At the DFT-r2SCAN level, orthorhombic BeCdS$_2$ (Pna2$_1$) shows a heat capacity at constant volume (50 K) of 20.0 J/(mol K), a heat capacity at constant volume (100 K) of 41.6 J/(mol K), a heat capacity at constant volume (200 K) of 70.8 J/(mol K), a heat capacity at constant volume (298 K) of 83.6 J/(mol K), a heat capacity at constant volume (600 K) of 95.2 J/(mol K) and a heat capacity at constant volume (1000 K) of 98.0 J/(mol K).

At the DFT-r2SCAN level, monoclinic RaN$_2$ (C2/c) shows a heat capacity at constant volume (50 K) of 20.1 J/(mol K), a heat capacity at constant volume (100 K) of 37.5 J/(mol K), a heat capacity at constant volume (200 K) of 55.2 J/(mol K), a heat capacity at constant volume (298 K) of 61.2 J/(mol K), a heat capacity at constant volume (600 K) of 68.4 J/(mol K) and a heat capacity at constant volume (1000 K) of 71.7 J/(mol K).